We ran r²SCAN on tetragonal NiPd3Zn12 [P4/mmm] and found that its resistivity times mean free path along worst axis is 8.84 ×10⁻¹⁶ Ω m². When monoclinic TiSnSe4 [C2/m] is calculated with r²SCAN+D3(BJ), the density of states within about 0.4 eV of the Fermi level is 0.302 states/eV per atom. We ran r²SCAN on the (111) surface of Ta4GaB [P4/nbm] and found that its surface energy is 2.8 J/m². When orthorhombic Th2TiN4 [Cmce] is calculated with r²SCAN + spin-orbit coupling, the valence spin splitting is 0.00 meV, the valence spin splitting coefficient α is 0.00 eV Å, the conduction spin splitting is 0.00 meV and the conduction spin splitting coefficient α is 0.00 eV Å. We ran r²SCAN on tetragonal W5Mo4Cr [P4/mmm] and found that its field gradient Vzz (Cr) is -1.92 ×10²¹ V/m², its field gradient's asymmetry (Cr) is 0.00, its quadrupole coupling size (Cr) is 6.97 MHz and its highest NQR line (Cr) is 3.48 MHz. We ran r²SCAN+U on monoclinic NiP2O6 [C2/c] and found that its rms displacement along one axis at 298 K (Ni) is 0.070 Å, its rms displacement along one axis at 298 K (P) is 0.065 Å and its rms displacement along one axis at 298 K (O) is 0.088 Å. When hexagonal ZrTi6Sb6 [P6/mmm] is calculated with r²SCAN, the interband ε2 (0.5 eV) is 43, the interband ε2 (0.75 eV) is 43, the interband ε2 (1 eV) is 40, the interband ε2 (1.25 eV) is 28, the interband ε2 (1.5 eV) is 22 and the interband ε2 (2 eV) is 19. We ran r²SCAN on cubic Ni3In [Pm-3m] and found that its interband ε2 (0.5 eV) is 45, its interband ε2 (0.75 eV) is 85, its interband ε2 (1 eV) is 61, its interband ε2 (1.25 eV) is 49, its interband ε2 (1.5 eV) is 30 and its interband ε2 (2 eV) is 18. We ran r²SCAN+rVV10 on orthorhombic Ba2ZnZrTe5 [Cmc21] and found that its calculated band gap is 0.4 eV. When hexagonal W3MoTe8 [P-6m2] is calculated with r²SCAN+rVV10, the mean Bader charge (W) is 0.73 e, the mean Bader charge (Mo) is 0.68 e and the mean Bader charge (Te) is -0.36 e. We ran r²SCAN on tetragonal FrRb2PdF5 [P4/mbm] and found that its electron density of states mass is 31 m_e, its effective density of conduction states at 300 K is 4.3e+21 per cm³, its distance to the next conduction band is 0.00 eV, its hole density of states mass is 45 m_e, its effective density of valence states at 300 K is 7.5e+21 per cm³ and its distance to the next valence band is 0.00 eV. When cubic diamond (C) (+3% equibiaxial strain in (110)) is calculated with LCBOP (force field), the energy relative to the unstrained cell is 35.96 meV/atom and the mean in-plane stress, positive in tension is 31.62 GPa. We ran the study of a defect (r²SCAN, against HSE06's band edges, with one trapped carrier's self-interaction removed) on Bi on Hf's site in Ca2HfO4 [Pbam] and found that its defect's formation energy in mid-gap, under the growth that favours it is 0.42 eV. When rhombohedral In3Al2PSb4 [R3m] (+2% equibiaxial strain in (0001)) is calculated with r²SCAN, the energy relative to the unstrained cell is 8.153 meV/atom and the mean in-plane stress, positive in tension is 2.051 GPa. We ran r²SCAN on tetragonal SrRhCoSi2 (1 0 0) [I-4m2] (4.0-Å-thick slab) and found that its surface energy is 1.6 J/m². We ran HSE on hexagonal CuCr2O4H [P-6m2] and found that its sizes of the largest moments within atomic spheres (Cr) is 2.47 μB.